First-principles data

orthorhombic GaO2Tl [Ima2, no. 46] by r²SCAN -> calculated band gap 2.8 eV
rhombohedral LuO6Sc3 [R3, no. 146] by HSE -> calculated band gap 6.2 eV
trigonal Cd2Hg2S3Se [P3m1, no. 156], cell parameters taken from Hg2Zn2S3Se by r²SCAN -> calculated band gap 0.3 eV
cubic CoP3 [Im-3, no. 204] by HSE -> calculated band gap 0.0 eV [observed: band gap = 0.43 eV (skutterudite, 298 K)]
wurtzite AlN, at 1.5 gigapascals by HSE06+D3(BJ) -> calculated band gap 5.6 eV [observed: AlN (adamantine, P63mc) at ambient pressure: band gap = 6.2 eV (300 K)]
orthorhombic Al8Os3Ru [Immm, no. 71] by GGA-PBEsol (remark: doubtful: the gap is so narrow that the bands may be crossed or inverted) -> calculated band gap 0.1 eV
orthorhombic ordered Rb0.25Li0.75Cl [Pmmm, no. 47] by HSE -> calculated band gap 6.4 eV
rhombohedral C2CaN2Pt [R-3m, no. 166] by r²SCAN -> calculated band gap 0.0 eV
rhombohedral ordered Ga0.5Al0.5N [R3m, no. 160] by HSE06@PBE -> calculated band gap 4.0 eV
HfO2 [Pca21] by rSCAN -> calculated band gap 4.9 eV [observed: HfO2 (phase not stated): band gap = 5.8 eV (approximate)]
Ti2Co [I4/mcm] by GGA-PBE -> calculated band gap 0.0 eV [observed: Ti2Co (Fd-3m): band gap = 0 eV (a metal, no gap)]
cubic Ba2O6VY [Fm-3m, no. 225] by HSE -> calculated band gap 2.8 eV